## GeAs3 (space group R-3m), temperature: 300, bands: hse06
Boltzmann transport at a constant relaxation time (r²SCAN's bands fitted to HSE06's, with spin-orbit coupling) results
intrinsic (undoped) thermoelectric power at 300 K: -15 μV/K